crystal	space group	functional	colour CIELAB (L*)	colour CIELAB (a*)	colour CIELAB (b*)	colour CIELAB (C*)
hexagonal ZrIr3B2	#191	DFT-r2SCAN	78	0.00	1	1
SrMgAg2Au4	R-3m	DFT-r2SCAN	89	-2	8	9
SrMg4ZnIn2	R-3m	DFT-r2SCAN	90	-1	-2	2
CaRh2Sb2	C2/m	DFT-r2SCAN	74	-2	5	6